* orthorhombic Mo$_2$ZrN [Cmmm]: HISS lowest optical phonon at the zone centre (negative if imaginary) 100.7 cm⁻¹
* rhombohedral VMoF$_6$ [R-3]: GGA-PBEsol lowest optical phonon at the zone centre (negative if imaginary) 106.5 cm⁻¹